MnSnS4 (P2/m, no. 10) was studied in r2SCAN+rVV10 shifted to the HSE06 gap, where its calculated blueshift of the absorption onset from the bandgap equals 0.36 eV, its threshold energy for direct absorption of 10 per micrometer equals 1.59 eV, its coefficient of direct absorption for 589 nm light equals 30 per μm and its ideal solar cell efficiency η (thickness L = 0.5 μm, direct absorption) equals 20.5 %. RbBiMgTe3 (P21/m, no. 11) was studied in r2SCAN shifted to the HSE06 gap+SOC, where its calculated blueshift of the absorption onset from the bandgap equals 0.12 eV, its threshold energy for direct absorption of 10 per micrometer equals 1.60 eV, its coefficient of direct absorption for 589 nm light equals 16 per μm and its ideal solar cell efficiency η (thickness L = 0.5 μm, direct absorption) equals 29.6 %. C22H16N2 (P-1, no. 2) was studied in r2SCAN+rVV10 shifted to the HSE06 gap, where its calculated blueshift of the absorption onset from the bandgap equals 0.35 eV, its threshold energy for direct absorption of 10 per micrometer equals 3.61 eV, its coefficient of direct absorption for 589 nm light equals 0.00 per μm and its ideal solar cell efficiency η (thickness L = 0.5 μm, direct absorption) equals 1.6 %. manganese selenide (R-3m, no. 166) was studied in r2SCAN shifted to the HSE06 gap, where its calculated blueshift of the absorption onset from the bandgap equals 0.70 eV, its threshold energy for direct absorption of 10 per micrometer equals 2.99 eV, its coefficient of direct absorption for 589 nm light equals 0.00 per μm and its ideal solar cell efficiency η (thickness L = 0.5 μm, direct absorption) equals 4.7 %. BaHgOsO6 (C2, no. 5) was studied in r2SCAN shifted to the HSE06 gap, where its calculated blueshift of the absorption onset from the bandgap equals 0.07 eV, its threshold energy for direct absorption of 10 per micrometer equals 2.49 eV, its coefficient of direct absorption for 589 nm light equals 0.00 per μm and its ideal solar cell efficiency η (thickness L = 0.5 μm, direct absorption) equals 12.7 %. Within r2SCAN+rVV10 shifted to the HSE06 gap, Ba4SbPO (I4mm, no. 107) is found to have a calculated blueshift of the absorption onset from the bandgap of 0.03 eV, a threshold energy for direct absorption of 10 per micrometer of 2.24 eV, a coefficient of direct absorption for 589 nm light of 7.6 per μm and an ideal solar cell efficiency η (thickness L = 0.5 μm, direct absorption) of 31.6 %. MgSnP14 (Pnma, no. 62) was studied in r2SCAN shifted to the HSE06 gap, where its calculated blueshift of the absorption onset from the bandgap equals 0.28 eV, its threshold energy for direct absorption of 10 per micrometer equals 2.67 eV, its coefficient of direct absorption for 589 nm light equals 0.00 per μm and its ideal solar cell efficiency η (thickness L = 0.5 μm, direct absorption) equals 14.4 %. Within r2SCAN shifted to the HSE06 gap+SOC, Hf3Pt4Bi4 (I-42m, no. 121) is found to have a calculated blueshift of the absorption onset from the bandgap of 0.23 eV, a threshold energy for direct absorption of 10 per micrometer of 1.36 eV, a coefficient of direct absorption for 589 nm light of 38 per μm and an ideal solar cell efficiency η (thickness L = 0.5 μm, direct absorption) of 11.9 %. lead(II) oxide (I4/m, no. 87) was studied in r2SCAN+rVV10 shifted to the HSE06 gap, where its calculated blueshift of the absorption onset from the bandgap equals 0.41 eV, its threshold energy for direct absorption of 10 per micrometer equals 2.92 eV, its coefficient of direct absorption for 589 nm light equals 0.00 per μm and its ideal solar cell efficiency η (thickness L = 0.5 μm, direct absorption) equals 10.4 %. Within r2SCAN+rVV10 shifted to the HSE06 gap, C13H15ClO (P-1, no. 2) is found to have a calculated blueshift of the absorption onset from the bandgap of 0.01 eV, a threshold energy for direct absorption of 10 per micrometer of 3.52 eV, a coefficient of direct absorption for 589 nm light of 0.00 per μm and an ideal solar cell efficiency η (thickness L = 0.5 μm, direct absorption) of 1.2 %. Rb2OsBr6 (I4/mmm, no. 139) was studied in r2SCAN+rVV10 shifted to the HSE06 gap, where its calculated blueshift of the absorption onset from the bandgap equals 1.20 eV, its threshold energy for direct absorption of 10 per micrometer equals 2.61 eV, its coefficient of direct absorption for 589 nm light equals 0.54 per μm and its ideal solar cell efficiency η (thickness L = 0.5 μm, direct absorption) equals 8.0 %. Rb3Ce3ZrSe8 (R-3m) was studied in r2SCAN+rVV10 shifted to the HSE06 gap, where its calculated blueshift of the absorption onset from the bandgap equals 0.30 eV, its threshold energy for direct absorption of 10 per micrometer equals 4.41 eV, its coefficient of direct absorption for 589 nm light equals 0.00 per μm and its ideal solar cell efficiency η (thickness L = 0.5 μm, direct absorption) equals 7.9 %. Within r2SCAN+rVV10 shifted to the HSE06 gap, RbAuBr3 (C2/m, no. 12) is found to have a calculated blueshift of the absorption onset from the bandgap of 0.09 eV, a coefficient of direct absorption for 589 nm light of 34 per μm and an ideal solar cell efficiency η (thickness L = 0.5 μm, direct absorption) of 23.3 %. Sr2TaO3N (Immm) was studied in r2SCAN shifted to the HSE06 gap, where its calculated blueshift of the absorption onset from the bandgap equals 0.03 eV, its threshold energy for direct absorption of 10 per micrometer equals 4.05 eV, its coefficient of direct absorption for 589 nm light equals 1.7 per μm and its ideal solar cell efficiency η (thickness L = 0.5 μm, direct absorption) equals 21.0 %. Li4NiPd3O8 (C2/m, no. 12) was studied in r2SCAN+U shifted to the HSE06 gap, where its calculated blueshift of the absorption onset from the bandgap equals 0.57 eV, its threshold energy for direct absorption of 10 per micrometer equals 2.62 eV, its coefficient of direct absorption for 589 nm light equals 1.4 per μm and its ideal solar cell efficiency η (thickness L = 0.5 μm, direct absorption) equals 14.1 %. Ag2ZnIn2S5 (Cm) was studied in r2SCAN shifted to the HSE06 gap, where its calculated blueshift of the absorption onset from the bandgap equals 0.41 eV, its threshold energy for direct absorption of 10 per micrometer equals 3.02 eV, its coefficient of direct absorption for 589 nm light equals 4.6 per μm and its ideal solar cell efficiency η (thickness L = 0.5 μm, direct absorption) equals 26.0 %. Na2MnSnS4 (C2, no. 5) was studied in r2SCAN+rVV10 shifted to the HSE06 gap, where its calculated blueshift of the absorption onset from the bandgap equals 0.08 eV, its threshold energy for direct absorption of 10 per micrometer equals 2.86 eV, its coefficient of direct absorption for 589 nm light equals 0.00 per μm and its ideal solar cell efficiency η (thickness L = 0.5 μm, direct absorption) equals 11.1 %. Within r2SCAN shifted to the HSE06 gap, Sr2MgRhO6 (I4/m, no. 87) is found to have a calculated blueshift of the absorption onset from the bandgap of 0.33 eV, a threshold energy for direct absorption of 10 per micrometer of 1.64 eV, a coefficient of direct absorption for 589 nm light of 58 per μm and an ideal solar cell efficiency η (thickness L = 0.5 μm, direct absorption) of 24.5 %. Within r2SCAN+rVV10 shifted to the HSE06 gap, Eu2TeBr2 (R-3m) is found to have a calculated blueshift of the absorption onset from the bandgap of 0.28 eV, a threshold energy for direct absorption of 10 per micrometer of 2.46 eV, a coefficient of direct absorption for 589 nm light of 0.00 per μm and an ideal solar cell efficiency η (thickness L = 0.5 μm, direct absorption) of 12.5 %. Li4InTcO6 (C2, no. 5) was studied in r2SCAN shifted to the HSE06 gap, where its calculated blueshift of the absorption onset from the bandgap equals 0.05 eV, its threshold energy for direct absorption of 10 per micrometer equals 1.69 eV and its ideal solar cell efficiency η (thickness L = 0.5 μm, direct absorption) equals 23.0 %. Within r2SCAN shifted to the HSE06 gap, LaAgOTe (P4/nmm, no. 129) is found to have a calculated blueshift of the absorption onset from the bandgap of 0.07 eV, a threshold energy for direct absorption of 10 per micrometer of 2.97 eV, a coefficient of direct absorption for 589 nm light of 0.00 per μm and an ideal solar cell efficiency η (thickness L = 0.5 μm, direct absorption) of 12.6 %. Within r2SCAN+rVV10 shifted to the HSE06 gap, FrAlPo2 (C2/c, no. 15) is found to have a calculated blueshift of the absorption onset from the bandgap of 0.34 eV, a threshold energy for direct absorption of 10 per micrometer of 2.88 eV, a coefficient of direct absorption for 589 nm light of 0.00 per μm and an ideal solar cell efficiency η (thickness L = 0.5 μm, direct absorption) of 11.6 %. RbHg2F (Cmcm) was studied in r2SCAN+rVV10 shifted to the HSE06 gap, where its calculated blueshift of the absorption onset from the bandgap equals 1.35 eV, its threshold energy for direct absorption of 10 per micrometer equals 2.26 eV, its coefficient of direct absorption for 589 nm light equals 8.5 per μm and its ideal solar cell efficiency η (thickness L = 0.5 μm, direct absorption) equals 4.0 %. Within r2SCAN shifted to the HSE06 gap, Ca2Y3NpN6 (C2/m, no. 12) is found to have a calculated blueshift of the absorption onset from the bandgap of 0.39 eV, a threshold energy for direct absorption of 10 per micrometer of 2.25 eV, a coefficient of direct absorption for 589 nm light of 1.2 per μm and an ideal solar cell efficiency η (thickness L = 0.5 μm, direct absorption) of 16.0 %.